Calculated properties

thortveitite (Sc₂Si₂O₇), hole-type charge carriers / r2SCAN with spin–orbit coupling / Seebeck coefficient at 300 K (doping 1e+18 per cm³) 710 μV/K / Seebeck coefficient at 300 K (doping 1e+19 per cm³) 512 μV/K / Seebeck coefficient at 300 K (doping 1e+20 per cm³) 316 μV/K / Seebeck coefficient at 300 K (doping 1e+21 per cm³) 149 μV/K
ZnInAlTeSe₃ (space group P1, triclinic), n-type carriers / r2SCAN with spin–orbit coupling / Seebeck coefficient at 300 K (doping 1e+18 per cm³) -283 μV/K / Seebeck coefficient at 300 K (doping 1e+19 per cm³) -114 μV/K / Seebeck coefficient at 300 K (doping 1e+20 per cm³) -52 μV/K
MgHgSe₂ (space group Pmn2₁, orthorhombic), n-type carriers / r2SCAN with spin–orbit coupling / Seebeck coefficient at 300 K (doping 1e+18 per cm³) -234 μV/K / Seebeck coefficient at 300 K (doping 1e+19 per cm³) -84 μV/K / Seebeck coefficient at 300 K (doping 1e+20 per cm³) -24 μV/K
In₂Te₂Se (space group Cc, monoclinic), n-type carriers / r2SCAN with spin–orbit coupling / Seebeck coefficient at 300 K (doping 1e+18 per cm³) -258 μV/K / Seebeck coefficient at 300 K (doping 1e+19 per cm³) -100 μV/K / Seebeck coefficient at 300 K (doping 1e+20 per cm³) -71 μV/K / Seebeck coefficient at 300 K (doping 1e+21 per cm³) -44 μV/K
TbOCl (space group P4/nmm, tetragonal), n-type carriers / r2SCAN with spin–orbit coupling / Seebeck coefficient at 300 K (doping 1e+18 per cm³) -410 μV/K / Seebeck coefficient at 300 K (doping 1e+19 per cm³) -218 μV/K / Seebeck coefficient at 300 K (doping 1e+20 per cm³) -73 μV/K / Seebeck coefficient at 300 K (doping 1e+21 per cm³) -81 μV/K
Zr3Ni3Sb4 (space group I-43d), holes / r2SCAN with spin–orbit coupling (remark: The undoped crystal's own electrons and holes change the coefficient by 10 μV/K or more up to 10¹⁹ per cm³ at 600 K and up to 10²⁰ at 900 K, and the second set's often at heavier doping and lower temperature too. Those values, of which some even have their sign reversed, hang on the gap, and on giving electrons and holes the same relaxation time. HSE06 gives these bands a gap of 0.55 eV) / Seebeck coefficient at 300 K (doping 1e+18 per cm³) 678 μV/K / Seebeck coefficient at 300 K (doping 1e+19 per cm³) 480 μV/K / Seebeck coefficient at 300 K (doping 1e+20 per cm³) 284 μV/K / Seebeck coefficient at 300 K (doping 1e+21 per cm³) 110 μV/K
gamma-Bi₂WO₆, n-type carriers / HSE06 with spin–orbit coupling / Seebeck coefficient at 300 K (doping 1e+18 per cm³) -534 μV/K / Seebeck coefficient at 300 K (doping 1e+19 per cm³) -337 μV/K / Seebeck coefficient at 300 K (doping 1e+20 per cm³) -154 μV/K / Seebeck coefficient at 300 K (doping 1e+21 per cm³) -35 μV/K
rhombohedral BiI₃, hole-type charge carriers / r2SCAN with spin–orbit coupling / Seebeck coefficient at 300 K (doping 1e+18 per cm³) 673 μV/K / Seebeck coefficient at 300 K (doping 1e+19 per cm³) 475 μV/K / Seebeck coefficient at 300 K (doping 1e+20 per cm³) 278 μV/K / Seebeck coefficient at 300 K (doping 1e+21 per cm³) 86 μV/K
TlCl₂ (space group I4₁/a, tetragonal), n-type carriers / r2SCAN with spin–orbit coupling / Seebeck coefficient at 300 K (doping 1e+18 per cm³) -643 μV/K / Seebeck coefficient at 300 K (doping 1e+19 per cm³) -445 μV/K / Seebeck coefficient at 300 K (doping 1e+20 per cm³) -252 μV/K / Seebeck coefficient at 300 K (doping 1e+21 per cm³) -86 μV/K
Cs2BeF4 (space group Pnma), electrons / r2SCAN with spin–orbit coupling / Seebeck coefficient at 300 K (doping 1e+18 per cm³) -393 μV/K / Seebeck coefficient at 300 K (doping 1e+19 per cm³) -203 μV/K / Seebeck coefficient at 300 K (doping 1e+20 per cm³) -63 μV/K
BaLa₂Ti₃O₁₀ (space group Cmcm, orthorhombic), hole-type charge carriers / r2SCAN with spin–orbit coupling / Seebeck coefficient at 300 K (doping 1e+18 per cm³) 712 μV/K / Seebeck coefficient at 300 K (doping 1e+19 per cm³) 514 μV/K / Seebeck coefficient at 300 K (doping 1e+20 per cm³) 318 μV/K / Seebeck coefficient at 300 K (doping 1e+21 per cm³) 136 μV/K
Ca₂N₂F (space group C2/c, monoclinic), n-type carriers / HSE06 with spin–orbit coupling / Seebeck coefficient at 300 K (doping 1e+18 per cm³) 0 μV/K / Seebeck coefficient at 300 K (doping 1e+19 per cm³) 0 μV/K / Seebeck coefficient at 300 K (doping 1e+20 per cm³) 0 μV/K / Seebeck coefficient at 300 K (doping 1e+21 per cm³) 1 μV/K